| Formula | Symmetry | Functional | Result |
|---|---|---|---|
| ZnSiO3 | R3c | HSE06 | volume of the unit cell (hexagonal axes) 250.6 Å³; number of formula units Z 6 |
| CoNi6LiO8 | Fm-3m | r²SCAN+U | unit cell volume (Z = 4) 572.2 Å³ |
| SnGe6C | P3m1 | HSE06 | cell volume V (8 atoms) 171.8 Å³ |
| TiP2S6 | Fdd2 | vdW-DF3-opt2 | cell volume (72 atoms) 1758 Å³ |
| InGaAs2 | Cm | PBEsol | conventional cell volume 608.6 Å³; number of formula units Z 6; volume per atom 25.36 Å³ |
| Sc6YSe8 | Fm-3m | r2SCAN | volume of the conventional unit cell (Z = 4) 1309 Å³; volume per atom 21.81 Å³ |
| hexagonal GaTe | P63/mmc | r²SCAN+D4 | unit cell volume (Z = 4) 245.3 Å³ |
| marcasite-type FeSe2 | Pnnm | vdW-DF3-opt2 | cell volume V (6 atoms) 98.28 Å³; volume per atom 16.38 Å³ |
| Au3AsSSe3 | Cm | PBEsol | unit cell volume 387.1 Å³; number of atoms in the cell 16; volume per atom 24.19 Å³ |
| SiCN2 | Pmn21 | MS0 | cell volume V 71.47 Å³; number of formula units Z 2; volume per atom 8.934 Å³ |
| AuIrTe4 | P-3m1 | r²SCAN+D4 | unit cell volume 149.9 Å³; number of formula units Z 1 |
| ZnBaAsF | P4/nmm | vdW-DF-cx | unit-cell volume 167.9 Å³; number of formula units Z 2 |
| Li2PbGeS3Se | Cm | r2SCAN | volume of the conventional unit cell (16 atoms) 348.8 Å³; volume per atom 21.80 Å³ |
| Mg2SbN | P63/mmc | r2SCAN | volume of the unit cell (8 atoms) 132.9 Å³ |
| VCl5 | P-1 | r²SCAN+rVV10 | unit-cell volume (12 atoms) 282.0 Å³; volume per atom 23.50 Å³ |
| Tl3In2I5 | C2/m | PET-MAD-S 1.6 (machine-learned potential) | unit cell volume 857.4 Å³; number of formula units Z 2 |
| Ag4ScY | C2/m | PBEsol | unit cell volume 231.3 Å³; number of atoms in the cell 12 |
| Al2YLaO6 | R32 | r2SCAN | unit cell volume (hexagonal axes) 316.4 Å³; number of formula units Z 3 |
| Os2Mo2V3Ta | Pn-3m | SevenNet-l3i5 (machine-learned potential) | unit cell volume (16 atoms) 236.1 Å³; volume per atom 14.76 Å³ |
| Sn9Si3O16 | C222 | PBEsol | unit-cell volume 798.7 Å³; number of formula units Z 2 |
| TiSi2 | Immm | LDA | volume of the unit cell 81.30 Å³; number of formula units Z 2; volume per atom 13.55 Å³ |
| Ru2ZrSc | P4/mmm | r2SCAN | cell volume (4 atoms) 67.24 Å³ |
| CdAg2SiSe2Te2 | Fmm2 | PBEsol | volume of the conventional unit cell (Z = 4) 885.4 Å³ |
| BiNa2Rb | Pmmn | PBEsol | unit cell volume (Z = 2) 298.9 Å³ |
| GaPdBa2O2 | P4/nmm | r2SCAN | unit cell volume 240.2 Å³; number of formula units Z 2; volume per atom 20.02 Å³ |
| CsSnO(BO3) | P-62m | r2SCAN | cell volume V (Z = 3) 299.9 Å³ |
| NiWP2 | P63/mmc | r2SCAN | conventional cell volume 107.4 Å³; number of formula units Z 2 |
| Co2Th | Cmmm | r2SCAN | unit cell volume (Z = 2) 111.5 Å³ |
| Ti6Ni16Si7 | Fm-3m | PBE | volume of the conventional unit cell 1393 Å³; number of formula units Z 4 |
| Co2V4LiB12 | Immm | r2SCAN | cell volume V (Z = 2) 293.7 Å³ |
| CsMnS3C3N3 | P21/c | r2SCAN | conventional cell volume 994.0 Å³; number of formula units Z 4 |
| scheelite-type TcAgO4 | I41/a | HSE06 | volume of the conventional unit cell 350.6 Å³; number of atoms in the cell 24; volume per atom 14.61 Å³ |